First-principles data

Compound & Symmetry & Theory & Hole mass (along b) [m_e] & Hole mass (along a) [m_e] & Hole mass (along c) [m_e] \\
\hline
Ho$_2$Se$_3$ & Fddd, no. 70 & r²SCAN+rVV10 & 0.74 & 0.79 & 0.90 \\